Calculated properties

* inverse perovskite Ba₃PbO: MACE-MPA-0 (machine-learned potential) volume of the conventional unit cell (5 atoms) 169.5 Å³
* NaCuZr₂F₁₁ (P1̄): r2SCAN meta-GGA conventional cell volume 209.8 Å³, number of atoms in the cell 15, volume per atom 13.99 Å³
* Hf₂TiCN₂ (P3̄m1): SevenNet-0 (machine-learned potential) unit cell volume 67.90 Å³, number of formula units Z 1
* SrCu₂Sb₂ (C2/m): r2SCAN meta-GGA unit-cell volume (10 atoms) 227.0 Å³
* niobium dioxyfluoride (Cc): r2SCAN meta-GGA volume of the unit cell 237.0 Å³, number of formula units Z 4
* AlGaMgO₄ (R3m): DFT-LDA cell volume (hexagonal axes) 213.7 Å³, number of atoms in the cell 21
* Mo₂TiC₃ (I4/mmm): vdW-DF2 volume of the unit cell (12 atoms) 131.6 Å³
* Re₂Ga (I4/mmm): DFT (PBE) unit-cell volume 87.66 Å³, number of formula units Z 2
* B2 PdIn: PET-OMAD-S (machine-learned potential) unit cell volume (2 atoms) 34.26 Å³, volume per atom 17.13 Å³
* antiperovskite Ni₃CuN: r2SCAN meta-GGA volume of the conventional unit cell (5 atoms) 50.70 Å³
* antiperovskite La₃AlC: HSE06 hybrid DFT volume of the unit cell (Z = 1) 142.5 Å³
* GeSiO4 (I41md): MACE-MPA-0 (machine-learned potential) unit-cell volume 213.1 Å³, number of formula units Z 4
* In₆SbAs₂P₃ (P31m): PET-MAD-S 1.6 (machine-learned potential) unit-cell volume (12 atoms) 336.2 Å³, volume per atom 28.02 Å³
* CdCrTe₂ (R3m): DFT (PBEsol) unit cell volume (hexagonal axes) 373.9 Å³, number of formula units Z 3
* HfZr₃O₈ (P4̄m2): SevenNet-l3i5+D3(BJ) (machine-learned potential) unit cell volume 136.5 Å³, number of formula units Z 1
* Si2CGe (P3m1): DFT (PBE) volume of the unit cell (Z = 2) 124.6 Å³, volume per atom 15.57 Å³
* KBaIrH₆ (P4/nmm): r2SCAN meta-GGA unit cell volume (Z = 2) 265.9 Å³
* Au₂RuBr₆ (R3̄): rVV10 (remark: doubtful) volume of the unit cell (hexagonal axes) 710.4 Å³, number of formula units Z 3
* NbVMn₂ (Cmmm): HSE06 hybrid DFT unit cell volume (Z = 2) 102.5 Å³, volume per atom 12.82 Å³
* MgInSnP (P4mm): DFT (PBEsol) volume of the conventional unit cell (Z = 1) 99.01 Å³
* AgAl (P2₁3): r2SCAN meta-GGA volume of the conventional unit cell 133.0 Å³, number of atoms in the cell 8, volume per atom 16.63 Å³
* La₄AgHgCu₂Sb₈ (I4̄2m): DFT (PBEsol) unit cell volume (32 atoms) 811.3 Å³, volume per atom 25.35 Å³
* VRu3 (P63/mmc): HSEsol+SOC unit cell volume (8 atoms) 103.4 Å³, volume per atom 12.92 Å³
* PbHfCSn (Pmm2): PBE+D3(BJ) unit cell volume (Z = 1) 92.68 Å³, volume per atom 23.17 Å³
* KLiTa2O6 (Cmmm): SevenNet-0 (machine-learned potential) volume of the unit cell 254.0 Å³, number of formula units Z 2, volume per atom 12.70 Å³
* WFeP₂ (P6₃/mmc): r2SCAN meta-GGA volume of the conventional unit cell (8 atoms) 107.4 Å³
* Cd₄SeTe₃ (Pm): Stillinger-Weber (force field) volume of the conventional unit cell 258.6 Å³, number of atoms in the cell 8, volume per atom 32.32 Å³
* CsScS₂ (P6₃/mmc): PET-OMAD-S (machine-learned potential) unit cell volume 197.9 Å³, number of atoms in the cell 8, volume per atom 24.74 Å³
* MgAg2SnSe4 (I-42m): PET-OMat-S (machine-learned potential) cell volume (16 atoms) 451.2 Å³
* AlBN₂ (P3m1): DFT (PBEsol) unit cell volume (4 atoms) 32.84 Å³, volume per atom 8.211 Å³
* CrCd₁₆Sn₁₅As₂₄P₈ (P1): r²SCAN+rVV10 unit-cell volume (Z = 1) 1727 Å³
* Sn₄Ge₄SeSTe₆ (Pm): PET-OMAD-S (machine-learned potential) conventional cell volume 432.6 Å³, number of atoms in the cell 16